DFT results

* GaZnAgF6 (P-31c), at 300 K: DFT-r2SCAN median MFP of heat-carrying phonons 5.8 nm, median vg of heat-carrying phonons 1.8 km s⁻¹, median τ of heat-carrying phonons 3.6 ps
* MgNa4Ge2Se6 (C2), at 300 K: DFT-r2SCAN median MFP of heat-carrying phonons 13 nm, median vg of heat-carrying phonons 2.0 km s⁻¹, median τ of heat-carrying phonons 5.9 ps